| Crystal | Space group | Case | Theory | Lattice volume expansion due to a single hydrogen interstitial [Å³] | Total magnetic moment of the cell with one extra H atom relative to the pristine cell [μ_B] |
|---|---|---|---|---|---|
| Cu3Zr3O | Fd-3m | H_i defect | r²SCAN | 0.7 | 0.00 |